First-principles data

## Zr3Pt4P4 (I-42m)
PET-OMAD-S (machine-learned potential) results
volume of the conventional unit cell: 379.1 Å³
number of formula units Z: 2

## SrNb2Se6 (C2/m)
r2SCAN results
volume of the conventional unit cell: 532.0 Å³
number of formula units Z: 2

## Ti₂Pd₂GeSi (R3m)
WC results
volume of the conventional unit cell (hexagonal axes, 18 atoms): 302.7 Å³

## Mg₃I₅Cl (P31m)
r²SCAN+D3(BJ) results
volume of the conventional unit cell: 294.9 Å³
number of formula units Z: 1

## Mn₃Pd₅ (Cmmm)
r2SCAN results
volume of the conventional unit cell: 237.3 Å³
number of formula units Z: 2

## Ti2NBr (Pmm2)
MACE-MPA-0 (machine-learned potential) results
volume of the conventional unit cell (4 atoms): 57.54 Å³
volume per atom: 14.39 Å³

## Cs₂PbF₆ (P6₃mc)
r2SCAN results
volume of the conventional unit cell: 374.0 Å³
number of formula units Z: 2
volume per atom: 20.78 Å³

## GaAlSb₂ (P-4m2)
PBE results
volume of the conventional unit cell: 121.3 Å³
number of formula units Z: 1